{"formula": "Fe2 N1 P2 Sr2", "sg": "C2/m, #12", "xc": "r2SCAN", "field gradient Vzz (Sr) [×10²¹ V/m²]": -1.70, "field gradient's asymmetry (Sr)": 0.29, "quadrupole coupling size (Sr) [MHz]": 12.5, "highest NQR line (Sr) [MHz]": 2.07, "field gradient Vzz (Fe) [×10²¹ V/m²]": 3.01, "field gradient's asymmetry (Fe)": 0.49}
{"formula": "NiSnBr6", "sg": "P-31c", "xc": "r2SCAN+U+rVV10", "field gradient Vzz (Ni) [×10²¹ V/m²]": 0.22, "field gradient's asymmetry (Ni)": 0.00, "quadrupole coupling size (Ni) [MHz]": 0.853, "highest NQR line (Ni) [MHz]": 0.427, "field gradient Vzz (Sn) [×10²¹ V/m²]": 0.60, "field gradient's asymmetry (Sn)": 0.00}